K2TlBr3 (potassium thallium bromide) (Immm, #71); r2SCAN+rVV10 shifted to the HSE06 gap; refractive index at long wavelengths 1.82; electronic permittivity 3.30; refractive index at 589 nm 1.87; birefringence at long wavelengths 0.042; birefringence at 589 nm 0.059; Abbe number 21
Cu(NH3)2Br (C2/c, #15), hole transport; HSE06+SOC; highest power factor over relaxation time (300 K) 11 ×10¹⁰ W/(m K² s); highest power factor over relaxation time (600 K) 23 ×10¹⁰ W/(m K² s); highest power factor over relaxation time (900 K) 33 ×10¹⁰ W/(m K² s)
Y3GaO (Cmcm); r²SCAN; bulk modulus 86 GPa
La3SbN (P6_3/mmc, #194); r2SCAN+rVV10; quadrupole coupling size (Sb) 11.3 MHz; highest NQR line (Sb) 3.40 MHz; field gradient Vzz (N) -0.53 ×10²¹ V/m²; field gradient's asymmetry (N) 0.00; quadrupole coupling size (N) 0.264 MHz; highest NQR line (N) 0.198 MHz
Sr2Pd3O5 (strontium palladium oxide) (Cmmm, #65); r²SCAN; lowest optical phonon at the zone centre (negative if imaginary) -142.4 cm⁻¹
Rb2MoOF5 (I4mm, #107); r2SCAN+U; energy of formation -2.85 eV per atom
intermetallic SrPt2In5 (Immm, #71); r²SCAN; mean Bader charge (Sr) 1.45 e; mean Bader charge (Pt) -1.43 e; mean Bader charge (In) 0.28 e
NbOI3 (C2, #5), hole transport; r2SCAN+SOC (remark: The undoped crystal's own electrons and holes change the coefficient by 10 μV/K or more up to 10¹⁹ per cm³ at 900 K, and the second set's often at heavier doping and lower temperature too. Those values hang on the gap, and on giving electrons and holes the same relaxation time. r2SCAN usually makes a gap too narrow. HSE06 gives these bands a gap of 1.42 eV); highest power factor over relaxation time (300 K) 14 ×10¹⁰ W/(m K² s); highest power factor over relaxation time (600 K) 22 ×10¹⁰ W/(m K² s); highest power factor over relaxation time (900 K) 28 ×10¹⁰ W/(m K² s)
ZnMn3O7 (zinc manganese oxide) (R-3, #148); r2SCAN+U and HSE06; strongest infrared line 454 cm-1; strongest infrared line's intensity 4157 km/mol; total infrared intensity 10088 km/mol; highest polar longitudinal frequency 732 cm-1
intermetallic LaAg2Sn2 (P4/nmm, #129); r²SCAN; absorption of a small sphere in water (400 to 700 nm) 16 μm²/μm³; absorption of a small sphere in water (700 to 1350 nm) 5.8 μm²/μm³
amorphous Ta2O5-SiO2-TeO2 (molar ratio 47.1:44.1:8.8); r2SCAN with HSE06's shift (remark: a learned potential made the glass); calculated Tauc gap 4.672 eV; refractive index at 633 nm 1.919
BaZnOSe (Cmcm, #63); r²SCAN; electrons per atom (filled shells, Ba 5p) 5.9; band centre from the valence band top (filled shells, Ba 5p) -12.26 eV; electrons per atom (filled shells, Zn 3d) 9.9; band centre from the valence band top (filled shells, Zn 3d) -6.12 eV; electrons per atom (filled shells, O 2p) 5.4; band centre from the valence band top (filled shells, O 2p) -2.51 eV
Ag2Al2SeS3 (C2, #5); r²SCAN; field gradient Vzz (Se) -10.0 ×10²¹ V/m²; field gradient's asymmetry (Se) 0.93
intermetallic Au2Cd3 (P-3m1, #164); HSE; volume 21.5 Å³ per atom
luzonite-type In0.75Ga0.25As (P-43m, #215); r2SCAN+SOC (remark: The undoped crystal's own electrons and holes change the coefficient by 10 μV/K or more up to 10¹⁸ per cm³ at 300 K, up to 10¹⁹ at 600 K and up to 10¹⁹ at 900 K, and the second set's often at heavier doping and lower temperature too. Those values, of which some even have their sign reversed, hang on the gap, and on giving electrons and holes the same relaxation time. r2SCAN usually makes a gap too narrow. HSE06 gives these bands a gap of 0.48 eV); undoped conductivity over relaxation time (300 K) 0.037 ×10¹⁸ per Ω m s; undoped conductivity over relaxation time (600 K) 0.41 ×10¹⁸ per Ω m s; undoped conductivity over relaxation time (900 K) 1.1 ×10¹⁸ per Ω m s
Mg2Si2P2SbAs (P1, #1); rMS-RPBEl; calculated band gap 1.24 eV
Lu2ZrO5 (lutetium zirconium oxide) (Cmcm, #63), temperature: 300; HSE; lattice thermal conductivity along c at 300 K by the Boltzmann equation in HSE06 14.19 W/(m K)
P4/nmm LiOH(001) on C2/c SrSiO3(11-1); r2SCAN+rVV10 with HSE06 band edges; valence offset (film less substrate) -0.0636 eV; conduction offset (film less substrate) -0.334 eV
intermetallic Ba2Au5Ga (I4mm, #107); r²SCAN; reflectance (450 nm) 54 %; reflectance (550 nm) 54 %; reflectance (633 nm) 52 %; reflectance (650 nm) 52 %
ordered HfGe0.5Si1.5 (C222_1, #20); r²SCAN; energy of formation -0.46 eV per atom
AuRhF6 (gold rhodium fluoride) (R-3, #148); r²SCAN (remark: without LO-TO splitting); top optical phonon 525 cm⁻¹
GaGe2 (gallium germanide) (I4_1/amd, #141); r²SCAN; shear modulus 23 GPa; Young's modulus 62 GPa
orthorhombic Bi2SiO5 (Cmc2_1, #36); r²SCAN (remark: no self-trapped carrier was found); electron self-trapping energy 0.00 eV
La2OSe2 (Pnma, #62); r2SCAN+rVV10; gap slope with pressure -39.9 meV/GPa; calculated gap slope with log volume 2.31 eV; calculated least direct gap slope with log volume 2.31 eV; hydrostatic bulk modulus 57.8 GPa
TlCuHfS3 (thallium copper hafnium sulfide) (Cmcm, #63); HSE; electronic permittivity 7.86; refractive index 2.80; birefringence 0.291; reflectance below the gap 0.225; electronic polarisability 21.4 Å³ per formula unit
intermetallic LaPt2Au3 (P6/mmm, #191); r²SCAN; mean Bader basin volume (La) 21.4 Å³; mean Bader basin volume (Pt) 19.5 Å³; mean Bader basin volume (Au) 19.8 Å³
(100)-oriented intermetallic SrPdAl3 surface (I4mm, #107), 13.0 Å slab; HSEsol; calculated band gap 0.00 eV
Kr (P6_3/mmc, #194); vdW-DF3-opt1; calculated band gap 7.05 eV [lab value: Kr (solid): band gap 11.6 eV (between occupied and unoccupied single-particle bands)]
intermetallic NiBe3 (I4/mmm, #139); r²SCAN; volume 8.3 Å³ per atom
RbLi2Br2Cl (Cmcm, #63); r2SCAN+rVV10; calculated band gap 5.19 eV
BaDy2PdO5 (barium dysprosium palladium oxide) (P4/mbm, #127), (001)-oriented surface, a half layer of O termination above Dy2O, from the bulk band edges; r²SCAN (remark: 4f levels left out); surface ionization energy 6.22 eV
RaTe3 (radium telluride) (P-42_1m, #113); r2SCAN+rVV10; hole mass (in the ab plane) 1.6 m_e; hole mass (along c) 2.8 m_e